First-principles data

compound & space group & method & remark & result \\
\hline
EuGd$_2$Se$_4$ & I-42d, #122 & PBE & - & total spin moment per formula unit 7.0 μB \\
ZrTiI$_5$Br & Cm, #8 & optB88-vdW & doubtful: the k-mesh, or the interpolation on it, may be too coarse; another spin order may be lower & magnetic moment 0.80 μB/formula unit \\
CaYZrSb$_3$ & Imm2, #44 & r2SCAN & - & magnetic moment per formula unit 0.00 μB \\
Lu$_2$TeO$_6$ (lutetium tellurate) & P321, #150 & r2SCAN & - & net moment per formula unit 0.00 μB \\
IrTa$_7$Nb$_7$ReO$_{40}$ & P1, #1 & r2SCANh & - & magnetic moment 0.00 μB/formula unit \\
SrCa$_2$Br$_6$ & C2/m, #12 & PBE & - & magnetic moment 0.00 μB per formula unit \\
Cs$_2$Bi$_2$O$_5$ & P1, #1 & r2SCAN+rVV10 & - & total magnetic moment 0.00 μB/formula unit \\
BaNi$_3$O$_6$ & C2/m, #12 & r2SCAN+U & - & magnetic moment 0.00 μB per formula unit \\
Ca2LaMn4AmO12 & Pm & r2SCAN+U & - & total spin moment 20.0 μB/formula unit \\
Hg(HF$_2$)F·H$_2$O & P2$_1$/m, #11 & r2SCAN+rVV10 & - & magnetic moment per formula unit 0.00 μB \\
CrNi$_5$ & P-62m, #189 & LDA (VWN) & - & magnetic moment 0.00 μB per formula unit \\
MnFe$_2$Ga & Fm-3m, #225 & WC & not the ground state & total spin moment 2.07 μB/formula unit \\